DFT results

At the rVV10 level, rhombohedral GeSi8C (R3m) (at 4 GPa) shows an average DOS within approximately ±0.2 eV of the Fermi level of 0.062 states/eV per atom.
At the r2SCAN meta-GGA level, Pd2CuAg (R-3m) shows a bulk modulus of 155 GPa.
At the r2SCAN meta-GGA level, Ag2CuSnS4 (I-4) shows a Vzz(S) of 10.7 ×10²¹ V/m², an electric field gradient asymmetry η at the sulfur nucleus of 0.13, a magnitude of the S quadrupole coupling constant of 17.9 MHz and a highest S NQR frequency of 9.00 MHz.
According to PET-OMat-S (machine-learned potential), C15 HfV2 (Fd-3m) has a heat of formation of 0.0 eV atom⁻¹.
According to r2SCAN meta-GGA, Rb5SiO4(OH) (C2/m) has an elastic constant C11 of 59.4 GPa, an elastic constant C12 of 20.8 GPa, an elastic constant C13 of 23.8 GPa, an elastic constant C22 of 49.4 GPa, an elastic constant C23 of 24.9 GPa and an elastic constant C33 of 57.0 GPa.
According to r²SCAN with HSE06 band edges, a S_Zn center in 8H-ZnS (Wyck. 2b, frac. coords. 1/3 2/3 0.75) has a trap level Et − Ev (-/2-) of 2.15 eV and a trap depth Ec − Et (-/2-) of 1.24 eV.
According to r2SCAN meta-GGA, a dilute Mn solute in GaNb4S8 (F-43m) (remark: it replaces Nb) has a magnetic moment m of the solute of 4.2 μ_B.
At the r²SCAN+rVV10 level, triclinic C20H12Cd3N14S6 (P-1) shows an electron effective mass m* (in-plane) of 21 mₑ, an electron density-of-states effective mass of 12 mₑ, an effective conduction band density of states (300 K) of 1e+21 cm⁻³, a CB1–CB2 separation of 0.06 eV, a mh* of 15 mₑ and a hole eff. mass (in-plane) of 12 mₑ.
At the r²SCAN+rVV10 level, orthorhombic Tl3US4 (Cmmm) shows a mean Bader atomic volume of thallium of 30.4 Å³, a mean Bader atomic volume of uranium of 19.1 Å³ and a mean Bader atomic volume of sulfur of 28.1 Å³.
According to r2SCAN meta-GGA, monoclinic ZrSnO4 (C2/c) has a Vzz(Zr) of -7.20 ×10²¹ V/m², an electric field gradient asymmetry η at the zirconium nucleus of 0.06, a magnitude of the Zr quadrupole coupling constant of 30.6 MHz, a highest Zr NQR frequency of 9.18 MHz, a Vzz(Sn) of -8.99 ×10²¹ V/m² and an electric field gradient asymmetry η at the tin nucleus of 0.19.
At the r2SCAN meta-GGA level, In 3d in cubic ordered In0.125Ga0.875Sb (F-43m) (reference: indium, in space group 139) shows a core-electron binding energy (CEBE) measured from the VB top of 444.09 eV, a XPS binding energy shift of 0.19 eV, a ΔBE (initial-state contribution) of -0.18 eV and a final-state screening contribution to the chemical shift of 0.37 eV.
At the r2SCAN meta-GGA level, orthorhombic BiOF (Pbcm) shows a Vzz(Bi) of -30.2 ×10²¹ V/m², an electric field gradient asymmetry η at the bismuth nucleus of 0.01, a magnitude of the Bi quadrupole coupling constant of 308 MHz, a highest Bi NQR frequency of 51.3 MHz, a Vzz(O) of -1.83 ×10²¹ V/m² and an electric field gradient asymmetry η at the oxygen nucleus of 0.47.
At the r²SCAN+rVV10 level, La2Si2O7(001) (P21/c) grown on GaAs(100) (F-43m), lattice match 2 shows a work of interfacial separation of 0.743 J m⁻², a d_min (film–substrate) of 1.94 Å and an interfacial dipole shift of -1.57 eV.
At the r²SCAN with spin–orbit coupling level, hole-type charge carriers in tetragonal HfGa2 (I41/amd) (remark: The undoped crystal's own electrons and holes change the coefficient by 10 μV/K or more up to 10²¹ per cm³ at 300 K, up to 10²¹ at 600 K and up to 10²¹ at 900 K, and the second set's often at heavier doping and lower temperature too. Those values hang on the overlap, and on giving electrons and holes the same relaxation time. HSE06 gives these bands no gap) shows a thermoelectric power at 900 K and a carrier density of 1e+18 cm⁻³ of 12 μV/K, a thermoelectric power at 900 K and a carrier density of 1e+19 cm⁻³ of 12 μV/K, a thermoelectric power at 900 K and a carrier density of 1e+20 cm⁻³ of 12 μV/K and a thermoelectric power at 900 K and a carrier density of 1e+21 cm⁻³ of 10 μV/K.
According to r²SCAN+rVV10, triclinic C14H15AlBCl4NO2 (P-1) has an electron effective mass me* along the b direction of 5.4 mₑ.
At the r²SCAN+rVV10 level, monoclinic Cs2Na3TlI6 (C2/m) shows an energy above the convex hull of 47 meV/atom, a cohesive energy of 2.75 eV atom⁻¹, a ρ_calc of 4.37 g/cm^3 and a heat of formation with spin-orbit effects included of -1.385 eV atom⁻¹.
At the r2SCAN meta-GGA level, monoclinic K2Rh2GeO6 (C2/m) shows a mean Bader atomic volume of potassium of 17.6 Å³, a mean Bader atomic volume of rhodium of 12.4 Å³, a mean Bader atomic volume of germanium of 6.8 Å³ and a mean Bader atomic volume of oxygen of 12.6 Å³.
According to HSE06 hybrid DFT, LaScSe3 (Pnma) (remark: doubtful: it includes the strain energy of another functional's geometry) has a heat of formation of -2.1 eV atom⁻¹.
At the HSE06 hybrid DFT level, monoclinic Na3AlS3 (P21/c) shows a calculated min. direct gap of 4.36 eV and a calculated band gap with SOC of 4.23 eV.
At the r²SCAN with HSE06 band edges level, Mo2N/Si(111) (remark: this method failed its lab check) shows an Ec − EF at the interface of 0.49 eV and an EF − Ev at the interface of 0.63 eV.
At the r²SCAN+rVV10 level, rhombohedral Pb3CdSe4 (R-3m) shows a 6s-projected electron count per Pb site in the occupied bands of 1.9, a centre of gravity of the occupied Pb 6s states with respect to the top of the valence band of -7.69 eV, a 6p-projected electron count per Pb site in the occupied bands of 1.6, a 4d-projected electron count per Cd site in the occupied bands of 10, a centre of gravity of the occupied Cd 4d states with respect to the top of the valence band of -8.78 eV and a 4p-projected electron count per Se site in the occupied bands of 4.7.
According to r2SCAN meta-GGA, orthorhombic Sc2HfIr3 (Cmmm) has a 3d-projected electron count per Sc site in the occupied bands of 1.8, an EF-referenced center of mass of the occupied Sc 3d partial DOS of -3.22 eV, a 5d-projected electron count per Hf site in the occupied bands of 2.9, an EF-referenced center of mass of the occupied Hf 5d partial DOS of -3.77 eV, a 5d-projected electron count per Ir site in the occupied bands of 8.0 and an EF-referenced center of mass of the occupied Ir 5d partial DOS of -3.41 eV.
According to r²SCAN with independent particles and HSE06's gap, triclinic Ca2Hf5O12 (P-1) has an Abbe value of 48.2, a variation of the optical absorption onset with polarisation of 0.15 eV, an ε∞ (IPA) of 3.92 and an optical absorption coefficient α at 589 nm of 0.00 per μm.
At the r2SCAN meta-GGA level, hexagonal MnAlB4 (P6/mmm) (transition: Néel) shows an energy of the disordered local moment (DLM) state above the ordered state of 174 meV per spin, a retention of local moment size upon spin disordering of 101 % and a change in pressure from ordered to disordered local moments of 1.2 GPa.